Calculated properties

Ta3MoMn2 in P4/mmm was studied in DFT-r2SCAN, where its imaginary part of the interband dielectric function at 3 eV equals 24 and its imaginary part of the interband dielectric function at 5 eV equals 17.
Within DFT-r2SCAN, Mg2Ni2Zn in Immm is found to have an imaginary part of the interband dielectric function at 3 eV of 15 and an imaginary part of the interband dielectric function at 5 eV of 4.3.
Within r²SCAN+rVV10, LaYBi2 in R-3m is found to have an imaginary part of the interband dielectric function at 0.5 eV of 1.3, an imaginary part of the interband dielectric function at 0.75 eV of 4.5, an imaginary part of the interband dielectric function at 1 eV of 13, an imaginary part of the interband dielectric function at 1.25 eV of 15, an imaginary part of the interband dielectric function at 1.5 eV of 13 and an imaginary part of the interband dielectric function at 2 eV of 12.
Within DFT-r2SCAN, RhSi4 in P3121 is found to have an imaginary part of the interband dielectric function at 3 eV of 25 and an imaginary part of the interband dielectric function at 5 eV of 14.
Ti2IrCu in Cmcm was studied in DFT-r2SCAN, where its imaginary part of the interband dielectric function at 3 eV equals 15 and its imaginary part of the interband dielectric function at 5 eV equals 13.
ScMg2 in P6/mmm was studied in DFT-r2SCAN, where its imaginary part of the interband dielectric function at 0.5 eV equals 50, its imaginary part of the interband dielectric function at 0.75 eV equals 60, its imaginary part of the interband dielectric function at 1 eV equals 39, its imaginary part of the interband dielectric function at 1.25 eV equals 19, its imaginary part of the interband dielectric function at 1.5 eV equals 18 and its imaginary part of the interband dielectric function at 2 eV equals 11.
Ni3InSnS2 in R-3m was studied in DFT-r2SCAN, where its imaginary part of the interband dielectric function at 0.5 eV equals 72, its imaginary part of the interband dielectric function at 0.75 eV equals 31, its imaginary part of the interband dielectric function at 1 eV equals 20, its imaginary part of the interband dielectric function at 1.25 eV equals 16, its imaginary part of the interband dielectric function at 1.5 eV equals 15 and its imaginary part of the interband dielectric function at 2 eV equals 13.
Within DFT-r2SCAN, ZrPdZnAl in F-43m is found to have an imaginary part of the interband dielectric function at 3 eV of 12 and an imaginary part of the interband dielectric function at 5 eV of 14.
Within DFT-r2SCAN, LaMgIr in P-62m is found to have an imaginary part of the interband dielectric function at 3 eV of 15 and an imaginary part of the interband dielectric function at 5 eV of 7.7.
Within DFT-r2SCAN, LaRu4Ge6 in I-42m is found to have an imaginary part of the interband dielectric function at 0.5 eV of 46, an imaginary part of the interband dielectric function at 0.75 eV of 17, an imaginary part of the interband dielectric function at 1 eV of 14, an imaginary part of the interband dielectric function at 1.25 eV of 11, an imaginary part of the interband dielectric function at 1.5 eV of 15 and an imaginary part of the interband dielectric function at 2 eV of 14.
Within DFT-r2SCAN, Ca4Au in Pm-3m is found to have an imaginary part of the interband dielectric function at 3 eV of 3.2 and an imaginary part of the interband dielectric function at 5 eV of 2.1.
Within DFT-r2SCAN, HfPd2Cu in P4/mmm is found to have an imaginary part of the interband dielectric function at 0.5 eV of 11, an imaginary part of the interband dielectric function at 0.75 eV of 18, an imaginary part of the interband dielectric function at 1 eV of 15, an imaginary part of the interband dielectric function at 1.25 eV of 19, an imaginary part of the interband dielectric function at 1.5 eV of 17 and an imaginary part of the interband dielectric function at 2 eV of 18.
Ca2Ni4ZnGe3 in P-4m2 was studied in DFT-r2SCAN, where its imaginary part of the interband dielectric function at 0.5 eV equals 78, its imaginary part of the interband dielectric function at 0.75 eV equals 45, its imaginary part of the interband dielectric function at 1 eV equals 25, its imaginary part of the interband dielectric function at 1.25 eV equals 20, its imaginary part of the interband dielectric function at 1.5 eV equals 17 and its imaginary part of the interband dielectric function at 2 eV equals 12.
La3Mg4Pd4 in Immm was studied in DFT-r2SCAN, where its imaginary part of the interband dielectric function at 0.5 eV equals 98, its imaginary part of the interband dielectric function at 0.75 eV equals 59, its imaginary part of the interband dielectric function at 1 eV equals 43, its imaginary part of the interband dielectric function at 1.25 eV equals 29, its imaginary part of the interband dielectric function at 1.5 eV equals 22 and its imaginary part of the interband dielectric function at 2 eV equals 12.
Within DFT-r2SCAN, ZrZn2Al5 in I4/mmm is found to have an imaginary part of the interband dielectric function at 0.5 eV of 76, an imaginary part of the interband dielectric function at 0.75 eV of 70, an imaginary part of the interband dielectric function at 1 eV of 63, an imaginary part of the interband dielectric function at 1.25 eV of 57, an imaginary part of the interband dielectric function at 1.5 eV of 42 and an imaginary part of the interband dielectric function at 2 eV of 27.
Within DFT-r2SCAN, HfCuZn2 in Cmcm is found to have an imaginary part of the interband dielectric function at 0.5 eV of 47, an imaginary part of the interband dielectric function at 0.75 eV of 35, an imaginary part of the interband dielectric function at 1 eV of 33, an imaginary part of the interband dielectric function at 1.25 eV of 33, an imaginary part of the interband dielectric function at 1.5 eV of 29 and an imaginary part of the interband dielectric function at 2 eV of 20.
Within DFT-r2SCAN, SrCuZn in P-6m2 is found to have an imaginary part of the interband dielectric function at 0.5 eV of 60, an imaginary part of the interband dielectric function at 0.75 eV of 21, an imaginary part of the interband dielectric function at 1 eV of 9.1, an imaginary part of the interband dielectric function at 1.25 eV of 12, an imaginary part of the interband dielectric function at 1.5 eV of 21 and an imaginary part of the interband dielectric function at 2 eV of 8.2.
Within DFT-r2SCAN, Mg6PdSn in P4/mmm is found to have an imaginary part of the interband dielectric function at 0.5 eV of 119, an imaginary part of the interband dielectric function at 0.75 eV of 52, an imaginary part of the interband dielectric function at 1 eV of 42, an imaginary part of the interband dielectric function at 1.25 eV of 28, an imaginary part of the interband dielectric function at 1.5 eV of 31 and an imaginary part of the interband dielectric function at 2 eV of 20.
LaY3Al4 in P4/mmm was studied in DFT-r2SCAN, where its imaginary part of the interband dielectric function at 3 eV equals 15 and its imaginary part of the interband dielectric function at 5 eV equals 3.5.
Within DFT-r2SCAN, Sc3Ru3Ge2As in P-62m is found to have an imaginary part of the interband dielectric function at 3 eV of 22 and an imaginary part of the interband dielectric function at 5 eV of 8.8.
Ca6AuBi5 in Cmmm was studied in r²SCAN+rVV10, where its imaginary part of the interband dielectric function at 0.5 eV equals 12, its imaginary part of the interband dielectric function at 0.75 eV equals 12, its imaginary part of the interband dielectric function at 1 eV equals 13, its imaginary part of the interband dielectric function at 1.25 eV equals 25, its imaginary part of the interband dielectric function at 1.5 eV equals 21 and its imaginary part of the interband dielectric function at 2 eV equals 10.
Y5MgZn4 in P4/mmm was studied in DFT-r2SCAN, where its imaginary part of the interband dielectric function at 0.5 eV equals 37, its imaginary part of the interband dielectric function at 0.75 eV equals 21, its imaginary part of the interband dielectric function at 1 eV equals 24, its imaginary part of the interband dielectric function at 1.25 eV equals 21, its imaginary part of the interband dielectric function at 1.5 eV equals 22 and its imaginary part of the interband dielectric function at 2 eV equals 17.
Sr2Sn3Bi3 in P-62m was studied in r²SCAN+rVV10, where its imaginary part of the interband dielectric function at 3 eV equals 22 and its imaginary part of the interband dielectric function at 5 eV equals 4.5.
Sr3Ga3Al2 in Cmcm was studied in DFT-r2SCAN, where its imaginary part of the interband dielectric function at 3 eV equals 16 and its imaginary part of the interband dielectric function at 5 eV equals 4.2.
Within DFT-r2SCAN, Ti3Co2Ga in P4/mmm is found to have an imaginary part of the interband dielectric function at 3 eV of 22 and an imaginary part of the interband dielectric function at 5 eV of 9.6.
La2Zn2Si in C2/m was studied in DFT-r2SCAN, where its imaginary part of the interband dielectric function at 0.5 eV equals 58, its imaginary part of the interband dielectric function at 0.75 eV equals 37, its imaginary part of the interband dielectric function at 1 eV equals 27, its imaginary part of the interband dielectric function at 1.25 eV equals 20, its imaginary part of the interband dielectric function at 1.5 eV equals 18 and its imaginary part of the interband dielectric function at 2 eV equals 18.
CsCl-type ZrRu was studied in DFT-r2SCAN, where its imaginary part of the interband dielectric function at 3 eV equals 20 and its imaginary part of the interband dielectric function at 5 eV equals 14.
Mg6PtGa2 in P-62m was studied in DFT-r2SCAN, where its imaginary part of the interband dielectric function at 0.5 eV equals 89, its imaginary part of the interband dielectric function at 0.75 eV equals 79, its imaginary part of the interband dielectric function at 1 eV equals 60, its imaginary part of the interband dielectric function at 1.25 eV equals 40, its imaginary part of the interband dielectric function at 1.5 eV equals 33 and its imaginary part of the interband dielectric function at 2 eV equals 25.
CoRuP4 in P2/m was studied in DFT-r2SCAN, where its imaginary part of the interband dielectric function at 3 eV equals 14 and its imaginary part of the interband dielectric function at 5 eV equals 18.
YTi4Ru5 in P4/mmm was studied in DFT-r2SCAN, where its imaginary part of the interband dielectric function at 0.5 eV equals 28, its imaginary part of the interband dielectric function at 0.75 eV equals 24, its imaginary part of the interband dielectric function at 1 eV equals 22, its imaginary part of the interband dielectric function at 1.25 eV equals 23, its imaginary part of the interband dielectric function at 1.5 eV equals 26 and its imaginary part of the interband dielectric function at 2 eV equals 36.
La3Au4Sn2 in C2/m was studied in DFT-r2SCAN, where its imaginary part of the interband dielectric function at 3 eV equals 9.8 and its imaginary part of the interband dielectric function at 5 eV equals 8.5.
Within DFT-r2SCAN, CaNi2As2 in P4/nmm is found to have an imaginary part of the interband dielectric function at 3 eV of 7.5 and an imaginary part of the interband dielectric function at 5 eV of 8.1.